Computed values

- Si1−xGex (x = 0.125)/Si, coherently strained to (001)-oriented Si: HSE06 + SOC electron barrier from the first layer into the second -0.032 eV, hole barrier from the first layer into the second 0.133 eV, calculated first layer's gap 1.022 eV, calculated second layer's gap 1.123 eV